Calculated properties

| crystal | symmetry | method | result |
|---|---|---|---|
| BaLuCuFeO5 | P4mm | r²SCAN+U | occupation n_5p per Ba atom 5.9; Ba 5p-band center vs. VBM (occupied states) -11.42 eV; occupation n_5d per Lu atom 1.2; Lu 5d-band center vs. VBM (occupied states) -3.65 eV; occupation n_4f per Lu atom 14; Lu 4f-band center vs. VBM (occupied states) -2.78 eV |
| Ca4Bi2O | No. 11 | r²SCAN+rVV10 | occupation n_6s per Bi atom 1.8; Bi 6s-band center vs. VBM (occupied states) -10.03 eV; occupation n_6p per Bi atom 4.9; Bi 6p-band center vs. VBM (occupied states) -1.43 eV; occupation n_2p per O atom 5.4; O 2p-band center vs. VBM (occupied states) -3.91 eV |
| Tl2NpPuS4 | P2/m | r²SCAN+rVV10 | occupation n_6d per Pu atom 2.0; occupation n_5f per Pu atom 5.3; Pu 5f-band center vs. VBM (occupied states) -1.03 eV; occupation n_3p per S atom 4.5; S 3p-band center vs. VBM (occupied states) -3.38 eV |
| Zn3Fe4Mo6O24 | P-1 | r²SCAN+U | occupation n_3d per Zn atom 9.9; Zn 3d-band center vs. VBM (occupied states) -6.67 eV; occupation n_3d per Fe atom 6.1; Fe 3d-band center vs. VBM (occupied states) -3.94 eV; occupation n_4d per Mo atom 3.4; Mo 4d-band center vs. VBM (occupied states) -6.12 eV |
| Ta2NbC2 | No. 15 | r2SCAN | occupation n_5d per Ta atom 3.8; band center ε_5d − E_F of occupied Ta states -3.39 eV; occupation n_4d per Nb atom 4.1; band center ε_4d − E_F of occupied Nb states -3.31 eV; occupation n_2p per C atom 3.3; band center ε_2p − E_F of occupied C states -4.65 eV |
| C26H26Br2O2P2 | No. 2 | r²SCAN+rVV10 | occupation n_2p per C atom 2.9; C 2p-band center vs. VBM (occupied states) -4.59 eV; occupation n_1s per H atom 0.7; H 1s-band center vs. VBM (occupied states) -5.69 eV; occupation n_3p per P atom 1.8; P 3p-band center vs. VBM (occupied states) -6.13 eV |
| CaYRhAg | No. 99 | r2SCAN | occupation n_4d per Y atom 2.1; band center ε_4d − E_F of occupied Y states -2.18 eV; occupation n_4d per Rh atom 8.6; band center ε_4d − E_F of occupied Rh states -2.21 eV; occupation n_4d per Ag atom 9.8; band center ε_4d − E_F of occupied Ag states -5.22 eV |
| Ba2Sr4Bi3O2 | No. 139 | r²SCAN+rVV10 | occupation n_5p per Ba atom 5.9; band center ε_5p − E_F of occupied Ba states -12.71 eV; occupation n_6s per Bi atom 1.8; band center ε_6s − E_F of occupied Bi states -9.40 eV; occupation n_6p per Bi atom 4.7; band center ε_6p − E_F of occupied Bi states -0.73 eV |